Calculated properties

DFT-r2SCAN gives Zr3Pd4Zn2 (space group C2/m) an EFG tensor eigenvalue V_zz for Zn of -1.80 ×10²¹ V/m², an asymmetry parameter η of the Zn EFG tensor of 0.18, a Zn quadrupolar coupling constant C_Q (absolute value) of 5.30 MHz and a frequency of the uppermost Zn NQR line of 1.58 MHz.
r²SCAN+rVV10 predicts that Li2SrThSe4 (space group P2/m) has an EFG tensor eigenvalue V_zz for Sr of 2.32 ×10²¹ V/m², an asymmetry parameter η of the Sr EFG tensor of 0.35, a Sr quadrupolar coupling constant C_Q (absolute value) of 17.1 MHz, a frequency of the uppermost Sr NQR line of 2.82 MHz, an EFG tensor eigenvalue V_zz for Th of -15.3 ×10²¹ V/m² and an asymmetry parameter η of the Th EFG tensor of 0.73.
DFT-r2SCAN predicts that hafnium rhodium platinum boride (Hf2Rh4Pt2B) (space group I4/mmm, No. 139) has an EFG tensor eigenvalue V_zz for B of 0.16 ×10²¹ V/m², an asymmetry parameter η of the B EFG tensor of 0.00, a B quadrupolar coupling constant C_Q (absolute value) of 0.152 MHz and a frequency of the uppermost B NQR line of 0.076 MHz.
DFT-r2SCAN predicts that strontium gallium tin silicide (Sr3Ga2SnSi) (space group Imm2, No. 44) has an EFG tensor eigenvalue V_zz for Sn of -7.90 ×10²¹ V/m², an asymmetry parameter η of the Sn EFG tensor of 0.43, an EFG tensor eigenvalue V_zz for Si of 2.20 ×10²¹ V/m² and an asymmetry parameter η of the Si EFG tensor of 0.83.